{"formula": "trigonal Li₃Sb₂Sm", "sg": "#164", "case": "native samarium interstitial (Smᵢ), optimal growth conditions for forming the defect", "xc": "r2SCAN with HSE06 band edges", "remark": "further charges may be stable", "E_form at the VBM (q = +3) [eV]": 1.40, "E_form at the VBM (q = +2) [eV]": 1.27}
{"formula": "tetragonal AgTe₂Y", "sg": "#113", "case": "silver-on-yttrium antisite defect (AgY), optimal growth conditions for forming the defect", "xc": "r2SCAN+rVV10 with HSE06 band edges", "remark": "further charges may be stable", "E_form at the VBM (q = 0) [eV]": 1.58, "E_form at the VBM (q = -1) [eV]": 1.60, "E_form at the VBM (q = -2) [eV]": 1.68}
{"formula": "rhombohedral InS₆ScY₂", "sg": "#146", "case": "samarium-for-yttrium substitution (SmY), at (0, 0, 0.5) on Wyckoff site 3a, growth optimized to form this defect", "xc": "r2SCAN with HSE06 band edges", "E_form at the VBM (q = +2) [eV]": -0.40, "E_form at the VBM (q = 0) [eV]": 0.22, "E_form at the VBM (q = -2) [eV]": 5.98}
{"formula": "Au(SeO3)Cl", "sg": "P-1", "case": "S on Cl's site, site 2i at 0.27 0.2 0.43, in equilibrium with the phases into which the crystal would decompose", "xc": "r2SCAN+rVV10 with HSE06 band edges", "E_form at the VBM (q = +1) [eV]": 4.00, "E_form at the VBM (q = 0) [eV]": 5.06, "E_form at the VBM (q = -1) [eV]": 7.47}
{"formula": "orthorhombic bismuth oxyiodate (BiO(IO₃))", "sg": "#29", "case": "magnesium-for-bismuth substitution (MgBi), atomic chemical potentials pinned by the products of host decomposition", "xc": "r2SCAN+rVV10 with HSE06 band edges", "E_form at the VBM (q = -1) [eV]": 3.14}
{"formula": "C11H13ClN2O2", "sg": "P21", "case": "N vacancy, site 2a at 0.15 0.18 0.61, in equilibrium with the phases into which the crystal would decompose", "xc": "r2SCAN+rVV10 with HSE06 band edges", "remark": "further charges may be stable", "E_form at the VBM (q = 0) [eV]": 2.67, "E_form at the VBM (q = -1) [eV]": 5.76}
{"formula": "stannite-type copper zinc silicon sulfide", "case": "zinc-on-silicon antisite defect (ZnSi), optimal growth conditions for forming the defect", "xc": "r2SCAN with HSE06 band edges", "remark": "further charges may be stable", "E_form at the VBM (q = -1) [eV]": 2.04, "E_form at the VBM (q = -2) [eV]": 3.34}
{"formula": "Hf7ZrO16", "sg": "P1", "case": "F on O's site, site 1a at 0.19 0.55 0.4, in the growth that favours it most", "xc": "r2SCAN with HSE06 band edges", "E_form at the VBM (q = +1) [eV]": -4.28, "E_form at the VBM (q = -1) [eV]": 6.58}